We ran HSE06 on Hg3In2S6 [R3] and found that its computed VBM–CBM gap is 1.5 eV.

When Co3Fe4 [R3m] is calculated with r2SCAN, the intraband plasma frequency is 6.52 eV, the root mean square (RMS) electron velocity on the Fermi surface is 6.37 ×10⁵ m/s, the λ × ρ0 is 9.59 ×10⁻¹⁶ Ω m², the minimum plasma frequency is 6.32 eV, the largest intraband plasma frequency is 6.62 eV and the figure of merit ρλ along the optimal transport axis is 9.01 ×10⁻¹⁶ Ω m².

When Cd2Mg2SSe3 [P3m1] is calculated with r2SCAN, the elastic Debye temperature θD is 222.2 K.

When ordered Cs0.5Li0.5I [P4/nmm] (+3% uniaxial strain along [001]) is calculated with GAM, the average volume per atom is 46 Å³ per atom.

We ran r2SCAN on As4FeLa4O4Ru3 [P-42m] and found that its bulk modulus B0 is 100 GPa.

We ran r2SCAN+rVV10 with HSE06 band edges on HfSSe/PtTe2 bilayer (remark: unreliable, as it has next to no gap; this method failed a lab check: barrier for holes) and found that its valence band offset (PtTe2 relative to HfSSe) is 1.40 eV.

When Br4Gd4Os [C2/c] is calculated with r2SCAN+rVV10, the Gd 5d PDOS per atom integrated over occupied states is 2.0, the occupied Gd 5d band center relative to the valence band maximum is -2.75 eV, the Gd 4f PDOS per atom integrated over occupied states is 7.1, the occupied Gd 4f band center relative to the valence band maximum is -5.96 eV, the Os 5d PDOS per atom integrated over occupied states is 6.9 and the occupied Os 5d band center relative to the valence band maximum is -2.52 eV.

We ran r2SCAN on CsGaH2 [Pnma] and found that its shear modulus G is 10.5 GPa, its tensile modulus is 25.8 GPa, its Poisson's ratio σ is 0.23, its crystal density is 3.80 g/cm^3, its bulk modulus is 14.8 GPa and its universal anisotropic index is 1.2.

We ran r2SCAN on CuGe2RhY [I-4m2] and found that its shear modulus G is 45.4 GPa, its tensile modulus is 122 GPa, its Poisson's ratio σ is 0.34, its crystal density is 7.75 g/cm^3, its bulk modulus is 125 GPa and its universal anisotropic index is 0.32.

We ran r2SCAN+rVV10 on AgHg2InTe4 [I-42m] and found that its rms vibrational amplitude of silver along a single axis at T = 298 K is 0.189 Å, its rms vibrational amplitude of mercury along a single axis at T = 298 K is 0.197 Å, its rms vibrational amplitude of indium along a single axis at T = 298 K is 0.140 Å and its rms vibrational amplitude of tellurium along a single axis at T = 298 K is 0.144 Å.

When AsNdPd [P6_3/mmc] is calculated with r2SCAN, the intrinsic resistivity at 300 K is 89 uOhm cm.

We ran r2SCAN on tetragonal copper cadmium germanium selenide and found that its bulk modulus is 64.0 GPa.

We ran r2SCAN+rVV10 on ordered MgTe0.5S0.5 [I-42d] and found that its rms vibrational amplitude of magnesium along a single axis at T = 0 K is 0.062 Å, its rms vibrational amplitude of tellurium along a single axis at T = 0 K is 0.043 Å and its rms vibrational amplitude of sulfur along a single axis at T = 0 K is 0.055 Å.

When interstitial Au diffusion in In2O3 (indium(III) oxide) [Ia-3] (bixbyite, q = +1) is calculated with r2SCAN, the migration barrier for 3D percolation is 0.99 eV.

We ran r2SCAN shifted to the HSE06 gap on AcBiO6Sr2 [P2_1/c] and found that its direct absorption edge (α = 1 μm⁻¹) is 3.86 eV, its computed absorption edge offset above Eg is 0.47 eV, its direct absorption edge (α = 10 μm⁻¹) is 4.12 eV, its 589 nm absorption coefficient due to k-conserving transitions is 0.00 per μm and its limiting efficiency of a 0.5-micrometre-thick solar cell based on the direct absorption spectrum is 0.1 %.

When HfTaNb2Ge2 [I4mm] is calculated with PBEsol (remark: without LO-TO splitting), the top zone-centre optical mode is 313 cm^-1.

We ran HSE06+D3(BJ) on AtBiS [P2_1/m] (+4.5% uniaxial strain along [100], other dimensions held) and found that its wavenumber of the lowest-lying optical phonon at the Brillouin zone centre (negative if imaginary) is 39.25 cm^-1.

We ran r2SCAN+rVV10 on Sr2Pd3Sb2 [P21/c] and found that its Pd 4d PDOS per atom integrated over occupied states is 9.5, its barycentre of the filled part of the Pd 4d band referenced to the Fermi energy is -2.86 eV, its Sb 5s PDOS per atom integrated over occupied states is 1.6, its barycentre of the filled part of the Sb 5s band referenced to the Fermi energy is -9.67 eV, its Sb 5p PDOS per atom integrated over occupied states is 4.0 and its barycentre of the filled part of the Sb 5p band referenced to the Fermi energy is -2.85 eV.

When CuIr2 [P-3m1] is calculated with r2SCAN, the elastic constant C11 is 573 GPa, the elastic constant C12 is 181 GPa, the elastic constant C13 is 161 GPa, the elastic constant C33 is 482 GPa, the elastic constant C44 is 105 GPa and the elastic constant C14 is -34.9 GPa.

We ran HSE06 on Li3FeAl2O6 [C2/m] and found that its magnitude of the largest Fe magnetic moment within atomic spheres is 4.03 μ_B and its magnitude of the largest O magnetic moment within atomic spheres is 0.11 μ_B.

We ran r2SCAN on GeInIr [P4/nmm] and found that its mean Bader effective charge QB of Ir is -1.20 e, its mean Bader effective charge QB of In is 0.63 e and its mean Bader effective charge QB of Ge is 0.58 e.

We ran PBEsol on MnCo3Al2 [P4/mmm] and found that its computed VBM–CBM gap is 0.0 eV.

When MnO15P5 [P2_1/m] is calculated with HSE06, the computed electronic band gap of a single layer is 2.46 eV.

When a film of Mg2Si(111) (Fm-3m) on SrCl2(111) (Fm-3m) is calculated with r2SCAN+rVV10, the work of separation (WoS) is 0.282 J/m2, the shortest film–substrate distance is 2.73 Å and the potential step due to the interface dipole is 0.531 eV.